First-principles data

We ran r²SCAN on La3ZnSn3 (C2/m) and found that its net moment is 0.07 μB per atom.

When Ca₂Os₂O₇ (C2) is calculated with r²SCAN, the net moment is 0.00 μB per atom.

We ran GGA-PBEsol on LiFeO₂ (I4₁/amd) (spins up-up-down-down) and found that its net moment is 0.00 μB per atom.

When LiDy₂NbO₆ (R3) is calculated with r²SCAN (remark: 4f moments left out), the net moment is 0.00 μB per atom.

We ran HSE on Cs2KMoF6 (Fm-3m) and found that its net moment is 0.30 μB per atom.

We ran GGA-PBEsol on GaHf3N2 (P63/mmc) and found that its net moment is 0.00 μB per atom.

We ran HSE12 on a (112̄0)-oriented MoMnGaC surface (P3̄m1) (4.4 Å film) and found that its net moment is 0.91 μB per atom.

When ZrTi₂PtN (P4/mmm) is calculated with r²SCAN, the net moment is 0.03 μB per atom.

When UGeSe (I4/mmm) is calculated with GGA-PBEsol, the net moment is 0.60 μB per atom.

We ran r²SCAN on TlAgBi2SnS5 (R3m) and found that its net moment is 0.00 μB per atom.

We ran r2SCAN+rVV10 on Hf₂VS₂Se₄ (P3m1) (on the lattice of Hf2TaS2Se4) and found that its net moment is 0.12 μB per atom.

We ran r2SCAN+U on Na₂CuRhF₈ (C2/m) and found that its net moment is 0.17 μB per atom.

When Sc₂VTe₅ (C2/c) is calculated with r2SCAN+rVV10, the net moment is 0.00 μB per atom.

We ran HISS on Ag₂CoGeSe₄ (Pmn2₁) (spins 90° spiral) and found that its net moment is 0.00 μB per atom.

When La₃PuO₇ (Cmcm) is calculated with r2SCAN+U, the net moment is 0.27 μB per atom.

When Gd₃CdAlS₇ (P6₃) is calculated with r²SCAN (remark: the magnetic order is undecided), the net moment is 0.00 μB per atom.